First-principles data

When selenium dioxide (space group Pmc2₁, orthorhombic) is calculated with rVV10, the volume of the conventional unit cell (Z = 4) is 175.9 Å³. We ran r²SCAN on barium azide (space group P2₁/m, monoclinic) and found that its unit cell volume is 227.5 Å³, its number of atoms in the cell is 14 and its volume per atom is 16.25 Å³. When LaPtAgAl₅ (space group Imm2, orthorhombic) is calculated with r²SCAN, the unit cell volume (Z = 2) is 304.0 Å³. When demicheleite-(I) (bismuth sulfoiodide) is calculated with LDA, the volume of the conventional unit cell is 341.0 Å³, the number of formula units Z is 4 and the volume per atom is 28.42 Å³.